Calculated properties

Task: estimate the r2SCAN meta-GGA result for AgCr2S4 in Fd-3m, no. 227 (temperature: 600 K).
Answer: median mean free path of heat carriers 30 nm, median group velocity of heat-carrying phonons 2.2 km s⁻¹ and thermal-conductivity-weighted median phonon lifetime 12 ps

Task: estimate the r2SCAN meta-GGA result for the 151Eu Mössbauer spectrum of EuPdIn4 in Cmcm.
Answer: Eu isomer shift relative to EuF3 -10.3 mm/s, Mössbauer quadrupole coupling of europium 10.47 mm/s, Eu-site Vzz 8.33 ×10²¹ V/m² and η of the EFG at Eu 0.13

Task: estimate the HSE06 hybrid DFT result for Li2NdTmSe4 in P2/m, no. 10 (remark: 4f levels left out).
Answer: calculated energy band gap 2.24 eV

Task: estimate the r2SCAN+U result for Tl2PbNp3O12 in C2/m, no. 12.
Answer: thallium 6s occupation number per atom 1.8, VBM-referenced center of mass of the occupied Tl 6s partial DOS -2.80 eV, thallium 6p occupation number per atom 0.5, VBM-referenced center of mass of the occupied Tl 6p partial DOS -2.87 eV, lead 6s occupation number per atom 1.9 and VBM-referenced center of mass of the occupied Pb 6s partial DOS -5.85 eV

Task: estimate the r2SCAN meta-GGA result for In3TaO7 in C2221, no. 20 (NM calculation).
Answer: formation enthalpy -2.17 eV per atom

Task: estimate the r2SCAN+rVV10 result for a (100)-oriented cubic antiperovskite Ba3SnO surface (terminated by a half-occupied layer of Ba2O, with BaSn beneath).
Answer: displacement of surface barium atoms away from the middle of the slab -0.20 Å and displacement of surface oxygen atoms away from the middle of the slab -0.22 Å

Task: estimate the r2SCAN meta-GGA result for SrCaRu2Ge2 in P4mm, no. 99.
Answer: Sr-site Vzz -3.79 ×10²¹ V/m², η of the EFG at Sr 0.00, magnitude of the Sr quadrupole coupling constant 28.0 MHz, highest Sr NQR frequency 4.66 MHz, Ca-site Vzz -0.54 ×10²¹ V/m² and η of the EFG at Ca 0.00

Q: What does r2SCAN meta-GGA give for a (100)-oriented SiTe2O8 surface in P-1, no. 2?
A: The surface formation energy is 1.00 J/m^2.

Task: estimate the DFT-LDA result for the (100) surface of pyrite-type NiAs2 in Pa-3 (no spin).
Answer: surface formation energy 1.06 J/m^2

Task: estimate the r2SCAN meta-GGA result for CsKFe4S6 in Amm2, no. 38.
Answer: atomic volume 24.8 Å3/atom

Task: estimate the r2SCAN+U result for the (010) surface plane of Mn2VO3(PO4) in Cm, no. 8 (Mn-terminated, with O beneath).
Answer: surface formation energy 0.77 J/m^2

Task: estimate the r2SCAN meta-GGA result for Ni2As3 in R-3c.
Answer: plasma frequency ωp 3.60 eV, Fermi velocity vF (rms) 4.09 ×10⁵ m/s, bulk resistivity × electron mean free path 16.5 ×10⁻¹⁶ Ω m², lowest free-carrier plasma energy 3.47 eV, ωp,max 3.85 eV and figure of merit ρλ along the optimal transport axis 15.6 ×10⁻¹⁶ Ω m²

Q: What does r2SCAN meta-GGA give for Na3PaHf2S6 in C2/m?
A: The mean Na Bader volume is 8.9 Å3, the mean Pa Bader volume is 19.9 Å3, the mean Hf Bader volume is 13.7 Å3 and the mean S Bader volume is 28.6 Å3.

Q: What does HSE06 hybrid DFT give for TiVO3 in R3c, no. 161?
A: The total magnetic moment per atom is 0.00 μ_B/atom.

Q: What does r2SCAN meta-GGA give for BaGdO3 in R-3c, no. 167?
A: The Ba-site Vzz is 6.86 ×10²¹ V/m², the η of the EFG at Ba is 0.00, the magnitude of the Ba quadrupole coupling constant is 39.1 MHz, the highest Ba NQR frequency is 19.6 MHz, the Gd-site Vzz is 4.17 ×10²¹ V/m² and the η of the EFG at Gd is 0.00.

Q: What does r2SCAN+rVV10 give for the monolayer PdSe2/TiS2 interface?
A: The unrelaxed W_sep is 0.294 J/m^2, the interlayer spacing at the contact is 3.01 Å, the WF of the contact is 5.94 eV and the shift of the vacuum level caused by the 2D overlayer is -0.425 eV.

Task: estimate the optB88-vdW result for lanthanum incorporated on the niobium sublattice (La_Nb) in cubic perovskite BaNbO3 in Pm-3m, no. 221 (1 of 7 replaced) (remark: doubtful: it includes the strain energy of another functional's geometry).
Answer: energy of substitution -0.44 eV

Q: What does r2SCAN meta-GGA give for Cu2InGaS4 in I-4, no. 82 (temperature: 600 K)?
A: The 50% quantile of the κL-weighted phonon frequency distribution is 38 1/cm and the 90% quantile of the κL-weighted phonon frequency distribution is 62 1/cm.

Q: What does r2SCAN meta-GGA give for PbTi2O5 in Pmmn, no. 59?
A: The phonon free energy Fph(50 K) is 65 meV per atom, the phonon free energy Fph(100 K) is 62 meV per atom, the phonon free energy Fph(200 K) is 51 meV per atom, the phonon free energy Fph(298 K) is 32 meV per atom, the phonon free energy Fph(600 K) is -63 meV per atom and the phonon free energy Fph(1000 K) is -245 meV per atom.

Task: estimate the r2SCAN meta-GGA result for Ge substituting for Al (next to 12 Sc) in Sc5Al3 in C2/m (1 in 12).
Answer: length of lattice vector a 6.105 Å, b 6.106 Å, cell parameter along the c axis 9.306 Å, ⟨dNN⟩ (dopant site, 12-fold coordination) 3.137 Å and change in cell volume per atom -0.644 %

Task: estimate the r2SCAN meta-GGA result for LaSb3O9 in Cmcm.
Answer: Fröhlich α (electrons) 1.90, polaron binding energy for electrons 108 meV, e⁻ polaron eff. mass 0.53 m₀ and mean polar LO phonon energy 55 meV

Q: What does r2SCAN meta-GGA give for a (001)-oriented scheelite-type YVO4 surface in I41/a, no. 88 (terminated by 2 O, with YV beneath)?
A: The scalar surface stress ½ Tr f (positive if tensile) is 1.8 N/m.

Task: estimate the r2SCAN meta-GGA result for InGa3S4Te2 in Cm, no. 8.
Answer: highest Γ-point phonon frequency of the simulation cell 375.4 1/cm and Ga2S2Te–In2S2Te mixing energy (I41md endmembers as reference) 1.138 meV per atom

Task: estimate the PET-OMat-S (machine-learned potential) result for MgSnO3 in P21/m, no. 11 (-0.8% uniaxial strain parallel to [010]).
Answer: lowest q = 0 optical phonon frequency ν_opt (minus sign if imaginary) 88.27 1/cm